crystal, symmetry, functional, remark, result, measured
C14H11N2O11Tb, P-1, r²SCAN+rVV10, 4f levels left out, slope of E_g versus pressure -55.4 meV/GPa; calculated ∂E_g/∂(ln V) 1.28 eV; calculated change in the smallest direct energy gap per unit volumetric strain 0.86 eV; K 23.1 GPa, -
Y2GeTaN5, Cmc21, r2SCAN, -, slope of E_g versus pressure -1.8 meV/GPa; calculated ∂E_g/∂(ln V) 0.31 eV; calculated change in the smallest direct energy gap per unit volumetric strain 0.22 eV; K 173 GPa, -
CHCuN7, P212121, r²SCAN+rVV10, -, slope of E_g versus pressure -9.9 meV/GPa; calculated ∂E_g/∂(ln V) 0.26 eV; calculated change in the smallest direct energy gap per unit volumetric strain 0.15 eV; log-log slope of magnetic moment versus volume 0.04; K 26.6 GPa, -
Ni3P2Se8, P-3m1, r²SCAN+rVV10, -, slope of E_g versus pressure -222 meV/GPa; calculated ∂E_g/∂(ln V) 4.54 eV; calculated change in the smallest direct energy gap per unit volumetric strain 3.69 eV; K 20.4 GPa, -
Zn2PdF8, C2/m, r2SCAN, -, slope of E_g versus pressure 22.1 meV/GPa; calculated ∂E_g/∂(ln V) -1.77 eV; calculated change in the smallest direct energy gap per unit volumetric strain -2.08 eV; K 80.3 GPa, -
Cu2MnSnSe3S, "Cm, monoclinic", r2SCAN, -, slope of E_g versus pressure 29.4 meV/GPa; calculated ∂E_g/∂(ln V) -1.86 eV; calculated change in the smallest direct energy gap per unit volumetric strain -1.86 eV; log-log slope of magnetic moment versus volume 0.11; K 63.2 GPa, -
CuMg2(AsO4)2, P-1, r2SCAN, -, slope of E_g versus pressure 9.9 meV/GPa; calculated ∂E_g/∂(ln V) -0.69 eV; calculated change in the smallest direct energy gap per unit volumetric strain -0.82 eV; log-log slope of magnetic moment versus volume 0.06; K 70.3 GPa, -
Bi3ScS6, "P2_1/m, monoclinic", r²SCAN+rVV10, -, slope of E_g versus pressure -44.4 meV/GPa; calculated ∂E_g/∂(ln V) 2.02 eV; calculated change in the smallest direct energy gap per unit volumetric strain 0.76 eV; K 45.4 GPa, -
Cu2HgO4, I41/a, r2SCAN, -, slope of E_g versus pressure -0.5 meV/GPa; calculated ∂E_g/∂(ln V) 0.06 eV; calculated change in the smallest direct energy gap per unit volumetric strain -0.04 eV; K 136 GPa, -
CaS2, "I4/mcm, tetragonal", r2SCAN, -, slope of E_g versus pressure -9.7 meV/GPa; calculated ∂E_g/∂(ln V) 0.58 eV; calculated change in the smallest direct energy gap per unit volumetric strain 0.56 eV; K 59.6 GPa, -
RbO2, Immm, r2SCAN, -, slope of E_g versus pressure -56.9 meV/GPa; calculated ∂E_g/∂(ln V) 1.32 eV; calculated change in the smallest direct energy gap per unit volumetric strain 0.46 eV; log-log slope of magnetic moment versus volume 0.04; K 23.3 GPa, -
RbAuSe2, "P4/mbm, tetragonal", r²SCAN+rVV10, -, slope of E_g versus pressure -43.4 meV/GPa; calculated ∂E_g/∂(ln V) 1.07 eV; calculated change in the smallest direct energy gap per unit volumetric strain 0.32 eV; K 24.5 GPa, -
Ag4TeSe2, P1, r2SCAN, -, slope of E_g versus pressure -24.8 meV/GPa; calculated ∂E_g/∂(ln V) 0.93 eV; calculated change in the smallest direct energy gap per unit volumetric strain 0.91 eV; K 37.3 GPa, -
Rb3Tl2Br9, "P-3m1, trigonal", r²SCAN+rVV10, -, slope of E_g versus pressure -91.9 meV/GPa; calculated ∂E_g/∂(ln V) 1.77 eV; calculated change in the smallest direct energy gap per unit volumetric strain 1.81 eV; K 19.3 GPa, -
Rb3CrBr6, R-3c, r²SCAN+U+rVV10, -, slope of E_g versus pressure -6.8 meV/GPa; calculated ∂E_g/∂(ln V) 0.07 eV; calculated change in the smallest direct energy gap per unit volumetric strain -0.01 eV; log-log slope of magnetic moment versus volume 0.06; K 10.2 GPa, -
Ga2(TeO3)3·3H2O, R3c, r2SCAN, -, slope of E_g versus pressure -36.3 meV/GPa; calculated ∂E_g/∂(ln V) 1.81 eV; calculated change in the smallest direct energy gap per unit volumetric strain 1.74 eV; K 49.9 GPa, -
LaCuW2O8, "P-1, triclinic", r2SCAN, -, slope of E_g versus pressure -44.1 meV/GPa; calculated ∂E_g/∂(ln V) 3.35 eV; calculated change in the smallest direct energy gap per unit volumetric strain 2.36 eV; K 76.0 GPa, -
MgMnO(AsO4), P212121, r²SCAN+U, -, slope of E_g versus pressure 14.6 meV/GPa; calculated ∂E_g/∂(ln V) -0.81 eV; calculated change in the smallest direct energy gap per unit volumetric strain -0.81 eV; log-log slope of magnetic moment versus volume 0.09; K 55.7 GPa, -
Ca2NbMoO6, "C2/m, monoclinic", r²SCAN+U, -, slope of E_g versus pressure -13.6 meV/GPa; calculated ∂E_g/∂(ln V) 2.37 eV; calculated change in the smallest direct energy gap per unit volumetric strain 1.60 eV; log-log slope of magnetic moment versus volume 0.22; K 173 GPa, -
YBi(PO4)2, "I-4m2, tetragonal", r2SCAN, -, slope of E_g versus pressure 28.4 meV/GPa; calculated ∂E_g/∂(ln V) -3.76 eV; calculated change in the smallest direct energy gap per unit volumetric strain -3.76 eV; K 133 GPa, -
Hg-1223 (Ba2Ca2Cu3HgO8), -, r2SCAN, -, slope of E_g versus pressure 1.9 meV/GPa; calculated ∂E_g/∂(ln V) -0.18 eV; calculated change in the smallest direct energy gap per unit volumetric strain -1.17 eV; log-log slope of magnetic moment versus volume 0.19; K 91.6 GPa, "Ba2Ca2Cu3HgO8 (Hg-1223, P4/mmm): bulk modulus 92.6 GPa (optimally doped)"
Hf2RuPdSb2, "I-42d, tetragonal", r2SCAN, -, slope of E_g versus pressure 7.1 meV/GPa; calculated ∂E_g/∂(ln V) -1.03 eV; calculated change in the smallest direct energy gap per unit volumetric strain -1.13 eV; K 146 GPa, -
Cs2Cd2Te2S, "C2/m, monoclinic", r²SCAN+rVV10, -, slope of E_g versus pressure 29.7 meV/GPa; calculated ∂E_g/∂(ln V) -0.63 eV; calculated change in the smallest direct energy gap per unit volumetric strain -2.20 eV; K 21.1 GPa, -
MnTiF6, R-3, r²SCAN+U, -, slope of E_g versus pressure -94.5 meV/GPa; calculated ∂E_g/∂(ln V) 0.94 eV; calculated change in the smallest direct energy gap per unit volumetric strain 0.92 eV; log-log slope of magnetic moment versus volume 0.01; K 9.9 GPa, -
tetragonal perovskite BaPbO3, -, r2SCAN, -, slope of E_g versus pressure 7.7 meV/GPa; calculated ∂E_g/∂(ln V) -0.91 eV; calculated change in the smallest direct energy gap per unit volumetric strain -0.91 eV; K 118 GPa, -
BiAuOTe, "P4/nmm, tetragonal", r2SCAN, -, slope of E_g versus pressure 56.1 meV/GPa; calculated ∂E_g/∂(ln V) -4.34 eV; calculated change in the smallest direct energy gap per unit volumetric strain -4.92 eV; K 77.5 GPa, -
Ba4SnF10, "I4/m, tetragonal", r2SCAN, -, slope of E_g versus pressure -18.0 meV/GPa; calculated ∂E_g/∂(ln V) 1.16 eV; calculated change in the smallest direct energy gap per unit volumetric strain 1.00 eV; K 64.1 GPa, -
Na3ZnB5O10, P21/c, r2SCAN, -, slope of E_g versus pressure 105 meV/GPa; calculated ∂E_g/∂(ln V) -4.23 eV; calculated change in the smallest direct energy gap per unit volumetric strain -4.04 eV; K 40.4 GPa, -
Sr4CuZnW2O12, P4/m, r2SCAN, -, slope of E_g versus pressure -11.0 meV/GPa; calculated ∂E_g/∂(ln V) 1.63 eV; log-log slope of magnetic moment versus volume 0.03; K 147 GPa, -
Ti3Ni4Bi4, "I-42m, tetragonal", r2SCAN, -, slope of E_g versus pressure 1.9 meV/GPa; calculated ∂E_g/∂(ln V) -0.21 eV; calculated change in the smallest direct energy gap per unit volumetric strain -1.14 eV; K 109 GPa, -
Mn3Sn(PO4)4, Pm, r²SCAN+U, -, slope of E_g versus pressure -41.2 meV/GPa; calculated ∂E_g/∂(ln V) 1.88 eV; calculated change in the smallest direct energy gap per unit volumetric strain 3.68 eV; log-log slope of magnetic moment versus volume 0.07; K 45.6 GPa, -
CsMg2P3O10, "Pbcn, orthorhombic", r2SCAN, -, slope of E_g versus pressure 93.4 meV/GPa; calculated ∂E_g/∂(ln V) -4.84 eV; calculated change in the smallest direct energy gap per unit volumetric strain -4.84 eV; K 51.9 GPa, -